* TiRh2Al (I4/mmm): OFR2 volume of the conventional unit cell (8 atoms) 111.1 Å³, volume per atom 13.88 Å³
* CdPbPo2 (R-3m): r2SCAN+rVV10 volume of the conventional unit cell (hexagonal axes, Z = 3) 394.8 Å³
* Ni₂Ge (P6̄2m, No. 189): SCAN+rVV10 volume of the conventional unit cell 103.7 Å³, number of atoms in the cell 9
* Sc₃In₂N₅ (I4/mmm, No. 139): PET-OMat-S (machine-learned potential) volume of the conventional unit cell 243.3 Å³, number of atoms in the cell 20
* PbSnO2S (P4/mmm): LAK volume of the conventional unit cell (Z = 1) 86.69 Å³
* Hf₃In (Pm3̄n, No. 223): HSE volume of the conventional unit cell 173.0 Å³, number of formula units Z 2
* ZrNbW₂N₂ (Amm2, No. 38): r2SCAN+SOC volume of the conventional unit cell 162.4 Å³, number of formula units Z 2
* Li₂PdAg₂ (R3̄m, No. 166): r²SCAN volume of the conventional unit cell (hexagonal axes) 231.4 Å³, number of formula units Z 3, volume per atom 15.43 Å³
* ZnThTeO₆ (P3̄1c, No. 163): HSE volume of the conventional unit cell (Z = 2) 236.2 Å³, volume per atom 13.12 Å³
* Zr₂Ta₃Al (Cmmm, No. 65): GGA-PBEsol volume of the conventional unit cell (12 atoms) 223.6 Å³
* Cu₂Al₂TeSe₃ (C2, No. 5): r²SCAN volume of the conventional unit cell 367.7 Å³, number of atoms in the cell 16, volume per atom 22.98 Å³
* SrIn2 (Imma): r²SCAN volume of the conventional unit cell 358.9 Å³, number of atoms in the cell 12